DFT results

Crystal  Symmetry  Functional  Remark  Result
Sc3AgO  Imma  DFT-r2SCAN  -  cell volume 338.0 Å³; number of formula units Z 4
NbCo2Pt  Fm-3m  DFT-r2SCAN  -  cell volume 222.7 Å³; number of formula units Z 4; volume per atom 13.92 Å³
Hf2Zr4FeSn2  Amm2  DFT-PBEsol  -  cell volume (18 atoms) 369.1 Å³; volume per atom 20.51 Å³
WCo3  P-6m2  DFT-r2SCAN  -  cell volume 49.04 Å³; number of atoms in the cell 4
PbHgF6  R-3  DFT-r2SCAN  -  cell volume (hexagonal axes, Z = 3) 383.5 Å³; volume per atom 15.98 Å³
YSH  P-6m2  DFT-r2SCAN  -  cell volume 45.49 Å³; number of formula units Z 1; volume per atom 15.16 Å³
Rb2YBiS4  P2/m  r2SCAN+rVV10  -  cell volume (8 atoms) 221.4 Å³
Ga8Se5S3  P3m1  rVV10  -  cell volume (16 atoms) 391.2 Å³
W2IrPt  Pmmm  DFT-PBEsol  -  cell volume 59.56 Å³; number of formula units Z 1
Sn2PbSi  R3m  r2SCAN+rVV10  -  cell volume (hexagonal axes, 24 atoms) 770.8 Å³
LiUF5  I4_1/a  r2SCAN+rVV10  -  cell volume 1416 Å³; number of atoms in the cell 112
W2CGe  R-3m  PET-OMAD-S (machine-learned potential)  doubtful: it relaxed to a cell whose proportions differ from the given one's by over 8%  cell volume (hexagonal axes, Z = 3) 155.9 Å³